Calculated properties

When Nd3Te4 (I-43d) is calculated with PBE+D3, the unit cell dimension a is 9.409 Å. In the lab, it shows a = 9.43 Å (Th3P4 type).
We ran r2SCAN on AlF6K2 (P-3m1) (P = 20 GPa) and found that its unit cell dimension a is 5.200 Å, its lattice parameter c is 4.035 Å, its crystallographic density Dx is 3.852 g/cm^3, its mean NN distance is 1.922 Å, its d_min(F–first shell) is 1.761 Å and its maximum distance from F to its first-shell neighbors is 1.761 Å.